Calculated properties

orthorhombic Np
functional: r2SCAN meta-GGA
bare Drude plasma energy: 2.56 eV
smallest principal Drude plasma energy ħω_p: 2.44 eV
lowest volume plasmon energy E$_p$: 14.92 eV
total solar absorptance of an opaque surface: 33 %
light transmittance τ$_v$ of a 10 nm layer: 10 %
spectral width of the hyperbolic regime: 0.00 eV

TiTaMo (space group P3m1)
functional: r2SCAN meta-GGA
bare Drude plasma energy: 4.89 eV
smallest principal Drude plasma energy ħω_p: 4.39 eV
lowest volume plasmon energy E$_p$: 10.16 eV
negative of the ratio of the real to the imaginary part of the permittivity at 633 nm: 0.14
total solar absorptance of an opaque surface: 37 %
light transmittance τ$_v$ of a 10 nm layer: 22 %

Mg$_4$Pd$_2$Zn (space group P4/mmm)
functional: r2SCAN meta-GGA
bare Drude plasma energy: 6.96 eV
smallest principal Drude plasma energy ħω_p: 6.65 eV
lowest volume plasmon energy E$_p$: 11.06 eV
negative of the ratio of the real to the imaginary part of the permittivity at 633 nm: 1.8
total solar absorptance of an opaque surface: 19 %
light transmittance τ$_v$ of a 10 nm layer: 34 %

TiAg$_2$ (space group P4/nmm)
functional: r2SCAN meta-GGA
bare Drude plasma energy: 4.99 eV
smallest principal Drude plasma energy ħω_p: 4.54 eV
lowest volume plasmon energy E$_p$: 9.52 eV
negative of the ratio of the real to the imaginary part of the permittivity at 633 nm: 0.29
total solar absorptance of an opaque surface: 33 %
light transmittance τ$_v$ of a 10 nm layer: 18 %

CuAu$_3$GaAl (space group P2$_1$/m)
functional: r2SCAN meta-GGA
bare Drude plasma energy: 5.98 eV
smallest principal Drude plasma energy ħω_p: 5.49 eV
lowest volume plasmon energy E$_p$: 11.76 eV
negative of the ratio of the real to the imaginary part of the permittivity at 633 nm: 0.90
total solar absorptance of an opaque surface: 26 %
light transmittance τ$_v$ of a 10 nm layer: 21 %

MgCoRu2C (space group P4/mmm)
functional: r2SCAN meta-GGA
bare Drude plasma energy: 3.28 eV
smallest principal Drude plasma energy ħω_p: 2.63 eV
lowest volume plasmon energy E$_p$: 16.25 eV
total solar absorptance of an opaque surface: 43 %
light transmittance τ$_v$ of a 10 nm layer: 22 %
spectral width of the hyperbolic regime: 0.00 eV

BaAuGe (space group P6$_3$/mmc)
functional: r2SCAN meta-GGA
bare Drude plasma energy: 4.28 eV
smallest principal Drude plasma energy ħω_p: 1.55 eV
lowest volume plasmon energy E$_p$: 2.93 eV
width of the transparency window above the plasmon: 0.00 eV
negative of the ratio of the real to the imaginary part of the permittivity at 633 nm: 0.21
total solar absorptance of an opaque surface: 49 %

RhCuZn2 (space group P4/mmm)
functional: r2SCAN meta-GGA
bare Drude plasma energy: 5.12 eV
smallest principal Drude plasma energy ħω_p: 4.74 eV
lowest volume plasmon energy E$_p$: 13.82 eV
total solar absorptance of an opaque surface: 42 %
light transmittance τ$_v$ of a 10 nm layer: 26 %
spectral width of the hyperbolic regime: 0.00 eV

CaLaCuSi$_3$ (space group Fmmm)
functional: r2SCAN meta-GGA
bare Drude plasma energy: 2.79 eV
smallest principal Drude plasma energy ħω_p: 2.12 eV
lowest volume plasmon energy E$_p$: 14.01 eV
total solar absorptance of an opaque surface: 55 %
light transmittance τ$_v$ of a 10 nm layer: 28 %
spectral width of the hyperbolic regime: 0.00 eV

ScZr$_2$Zn$_2$ (space group Cmcm)
functional: r2SCAN meta-GGA
bare Drude plasma energy: 2.50 eV
smallest principal Drude plasma energy ħω_p: 1.69 eV
lowest volume plasmon energy E$_p$: 14.69 eV
total solar absorptance of an opaque surface: 43 %
light transmittance τ$_v$ of a 10 nm layer: 20 %
spectral width of the hyperbolic regime: 0.00 eV

La$_4$CuGa$_3$ (space group P4/mmm)
functional: r2SCAN meta-GGA
bare Drude plasma energy: 3.58 eV
smallest principal Drude plasma energy ħω_p: 3.49 eV
lowest volume plasmon energy E$_p$: 11.75 eV
negative of the ratio of the real to the imaginary part of the permittivity at 633 nm: 0.16
total solar absorptance of an opaque surface: 38 %
light transmittance τ$_v$ of a 10 nm layer: 19 %

NbNi$_6$Ge (space group P-6m2)
functional: r2SCAN meta-GGA
bare Drude plasma energy: 2.81 eV
smallest principal Drude plasma energy ħω_p: 2.16 eV
lowest volume plasmon energy E$_p$: 16.81 eV
total solar absorptance of an opaque surface: 39 %
light transmittance τ$_v$ of a 10 nm layer: 13 %
spectral width of the hyperbolic regime: 0.00 eV